First-principles data

Hf3Ge2/cadmium sulfide (0001) interface by r2SCAN -> specific interface energy γi -0.26 J m⁻²
Y on Ge(110) by r2SCAN -> specific interface energy γi -2.59 J m⁻²
Ru2Si/F-terminated diamond(110) interface by r2SCAN -> specific interface energy γi -2.96 J m⁻²
copper/beryllium telluride (110) interface by r2SCAN -> specific interface energy γi 1.17 J m⁻²
PtGe on BAs(001) by r2SCAN -> specific interface energy γi 0.49 J m⁻²
PtCoO2/silicon(001) interface by r2SCAN -> specific interface energy γi -5.20 J m⁻²
lead/AlGaAs2(001) interface by r2SCAN -> specific interface energy γi 0.59 J m⁻²
tungsten disilicide/silicon(110) interface, with segregated C by r2SCAN -> specific interface energy γi 1.75 J m⁻²